Simulation summary

formula & space group & system & method & remark & result \\
\hline
Y6Ge2BiTe3 & C2/m & - & r²SCAN+rVV10 & - & volume-normalised absorption cross-section of a small spherical particle in water over 400–700 nm 13 μm²/μm³; volume-normalised absorption cross-section of a small spherical particle in water over 700–1350 nm 3.5 μm²/μm³ \\
NiSeTe & P2_13 & - & SCAN & doubtful: it includes the strain energy of another functional's geometry & formation energy -0.2 eV per atom \\
ZrFe6Ge4 & R-3m & point defect Va_Fe⁰, Fe-rich & r²SCAN & - & formation energy without structural relaxation 1.17 eV; net moment change 3 Bohr magnetons \\
Sc6IrTe2 & P-62m & - & r²SCAN & - & n(Sc 3d) per atom summed over filled states 1.9; occupied Sc 3d band center relative to the Fermi level -1.74 eV; n(Ir 5d) per atom summed over filled states 8.1; occupied Ir 5d band center relative to the Fermi level -3.18 eV; n(Te 5s) per atom summed over filled states 1.7; occupied Te 5s band center relative to the Fermi level -12.84 eV \\
ErCd2 & P6/mmm & - & r²SCAN & - & formation energy -0.4 eV per atom \\
Al3NPAs & P3m1 & -1% uniaxial strain along [1-100] & GGA-PBEsol & without LO-TO splitting & highest-frequency Γ mode without LO–TO splitting 680 cm-1 \\
Ag2HgGeS4 & Pc & La on Hg's site, in the growth that favours it most & r²SCAN with HSE06 band edges & - & formation energy (charge +1, Fermi level at VBM) 0.15 eV; formation energy (charge 0, Fermi level at VBM) 1.67 eV; formation energy (charge -1, Fermi level at VBM) 3.48 eV \\
PtCdBi & F-43m & - & r²SCAN+rVV10 & - & calculated density 12.35 g cm⁻³; formation energy with respect to competing phases 9 meV/atom; cohesive energy (E_coh) 3.63 eV per atom; total DOS at the Fermi energy 0.33 per eV per atom \\